Computed values

* Li3CrF6 [Fm-3m]: r2SCAN+U unit cell volume 439.2 Å³, number of atoms in the cell 40
* hexagonal Cu₃FeSc₄O₉ [#187]: r2SCAN+U unit cell volume 210.8 Å³, number of formula units Z 1
* tetragonal Ba₅SrAuScHf₂Ti₂O₁₈ [#119]: r2SCAN unit cell volume (Z = 2) 812.4 Å³
* Ga5P4Bi [R3m]: PBEsol unit cell volume (hexagonal axes) 663.7 Å³, number of atoms in the cell 30
* orthorhombic Mo₂CAs [#25]: PBEsol unit cell volume (12 atoms) 156.3 Å³
* cubic K₂InPuO₆ [#225]: r2SCAN+U unit cell volume (40 atoms) 575.2 Å³
* orthorhombic RaUSi₂O₈ [#63]: r2SCAN unit cell volume 730.6 Å³, number of atoms in the cell 48, volume per atom 15.22 Å³
* hexagonal NbVN₂ [#174]: PET-OMat-S (machine-learned potential) unit cell volume 128.4 Å³, number of formula units Z 3
* KGeF2Cl [P21/m]: PBEsol unit cell volume 216.6 Å³, number of formula units Z 2
* cubic Cd₈Te₇Se [#216]: r2SCAN+rVV10 unit cell volume 2163 Å³, number of formula units Z 4
* rock-salt GeSe [Fm-3m]: r2SCAN unit cell volume (Z = 4) 177.6 Å³
* monoclinic C₄H₁₀N₂Se₄ [#14]: r2SCAN+D3(BJ) unit cell volume (40 atoms) 479.1 Å³